Calculations on rhombohedral strontium cadmium iridium oxide (Sr₃CdIrO₆) (R3̄c) with r²SCAN (remark: may be too low, without LO-TO splitting) yield a highest lattice vibrational frequency of 610 cm^-1.

With r²SCAN, we obtain for tetragonal potassium sodium copper oxide (KNa₂CuO₂) (I4mm) a highest lattice vibrational frequency of 712 cm^-1, a highest long-wavelength LO phonon frequency ωLO of 712 cm^-1, a phonon band center of 232 cm^-1, a Debye temperature from the mean lattice vibrational frequency of 445 K, a widest gap in the phonon density of states of 188 cm^-1 and a zero-point vibrational energy of 43.1 meV per atom.

With r²SCAN, we obtain for Nb₂GaC MAX phase (P6₃/mmc) a highest lattice vibrational frequency of 632 cm^-1, a phonon band center of 288 cm^-1, a Debye temperature from the mean lattice vibrational frequency of 553 K, a widest gap in the phonon density of states of 296 cm^-1, a zero-point vibrational energy of 53.6 meV per atom and a constant-volume specific heat (Cv, 298 K) of 0.308 J/(g K).

Calculations on Mg6GeO8 (Fm-3m) with r²SCAN yield a highest lattice vibrational frequency of 721 cm^-1, a highest long-wavelength LO phonon frequency ωLO of 721 cm^-1, a phonon band center of 409 cm^-1, a Debye temperature from the mean lattice vibrational frequency of 784 K, a widest gap in the phonon density of states of 0 cm^-1 and a zero-point vibrational energy of 76.0 meV per atom.